Computed values

r2SCAN gives triclinic intermetallic Pd5Cu2Ag2 (P-1, no. 2) a first-neighbor distance r(Pd–Cu) of 2.68 Å, a nearest-neighbour Pd–Pd distance of 2.70 Å and a first-neighbor distance r(Cu–Ag) of 2.71 Å.
r2SCAN predicts that tetragonal intermetallic CoPd2Zn (P4mm, no. 99) ((001)-plane biaxial strain: +1.5%) has a mean density of states in a window of roughly ±0.2 eV centred on EF of 0.564 states/eV per atom, an average Fermi velocity of 3.978 10⁵ m/s, a DOS spin polarization near EF of -35.55 %, a maximum site-projected spin moment of 1.936 μB, a local orbital moment on the most magnetic species of 0.097 μB and an E(ε) − E(0) of 2.798 meV atom⁻¹.
r2SCAN predicts that trigonal RbLiSiH6 (P312, no. 149) has an E_hull of 43 meV atom⁻¹, a cohesive energy Ec of 2.53 eV atom⁻¹ and a mass density of 1.85 g/cc.
r2SCAN gives trigonal indium titanium niobium oxide InTiNbO6 (P-31c, no. 163) (remark: has imaginary modes) a maximum imaginary frequency in the phonon spectrum (given as negative) of -80 cm⁻¹, a frequency of the highest phonon mode of 752 cm⁻¹ and an ωLO,max at Γ of 748 cm⁻¹.
PBEsol predicts that Ca5PdAu4 (P4/mmm) has a volume per atom of 22 Å³ per atom.
r2SCAN gives rhombohedral intermetallic IrCu (R-3m, no. 166) a volume per atom of 13 Å³ per atom.
r2SCAN+rVV10 predicts that Ir(111)/rutile-type SnO2(100) (remark: this method failed a lab check: a work of adhesion's change between two substrates) has a reversible work per unit area to separate the interface into two free surfaces of 1.62 J/m², a min(W_sep, 2γ_metal) of 1.62 J/m² and a wetting angle θ of 116 °.
r2SCAN+rVV10 predicts that Ag5CuBr8 (I-4) has a magnetic moment on the copper atom of 0.44 μB.
r2SCAN+U predicts that rhombohedral BiCr3(BO3)4 (R32, no. 155) has a magnetization of 0.53 T.
r2SCAN predicts that the Cu 2p core level of Sr2Cu2O5 (Pbam) (reference: copper, in space group 225) has a Fermi-level-referenced binding energy (BE) of 931.94 eV, a core-level binding energy shift of -0.76 eV, a core-level shift excluding final-state screening of 0.58 eV and a core-level shift due to final-state effects of -1.34 eV.
r2SCAN gives cubic intermetallic BaCaMgAl (F-43m, no. 216) an intensity reflection coefficient at 450 nm of 60 %, an intensity reflection coefficient at 550 nm of 63 %, an intensity reflection coefficient at 633 nm of 57 % and an intensity reflection coefficient at 650 nm of 57 %.
r2SCAN+rVV10 gives cubic ruthenium silicide Ru11Si5 (Pm-3m, no. 221) an enthalpy of formation of -0.2 eV atom⁻¹.
r2SCAN predicts that orthorhombic intermetallic VFe4Ni3 (Immm, no. 71) has a Bader partial charge averaged over V sites of 1.01 e, a Bader partial charge averaged over Fe sites of 0.13 e and a Bader partial charge averaged over Ni sites of -0.51 e.
r2SCAN+rVV10 gives monoclinic potassium uranium sulfide K5US5 (C2/m, no. 12) a maximum spin moment within an atomic sphere of 1.22 μB.
r2SCAN gives monoclinic intermetallic CoSn3 (P2_1/m, no. 11) a mass density of 7.83 g/cc.
r2SCAN gives orthorhombic ordered Ta0.5Nb0.5Pd3 (Pmm2, no. 25) a compression modulus of 220 GPa.